First-principles data

According to r2SCAN, NiPd2Se4 (C2/m) has a cell volume V (14 atoms) of 257.5 Å³.

According to r²SCAN+rVV10, InGeF<sub>3</sub> (P2<sub>1</sub>/m) has a volume of the unit cell (10 atoms) of 181.3 Å³.

At the r2SCAN level, FeSi-type manganese monosilicide shows a unit cell volume of 94.56 Å³, a number of formula units Z of 4 and a volume per atom of 11.82 Å³.

According to PBEsol, LiNiBa<sub>2</sub> (R3m) has a unit-cell volume (hexagonal axes, 12 atoms) of 409.8 Å³.

At the r2SCAN level, HgZnLaMg<sub>2</sub> (Cmcm) shows a unit cell volume of 482.7 Å³ and a number of atoms in the cell of 20.

At the PET-OMat-S (machine-learned potential) level, NbTiN<sub>2</sub> (Pmma) shows a unit-cell volume (Z = 2) of 82.37 Å³.

According to LDA, Ti (titanium) (Fm-3m) has a volume of the unit cell of 63.97 Å³, a number of atoms in the cell of 4 and a volume per atom of 15.99 Å³.

At the MEAM (force field) level, Co (cobalt) (Fm-3m) shows a unit cell volume of 44.20 Å³ and a number of atoms in the cell of 4.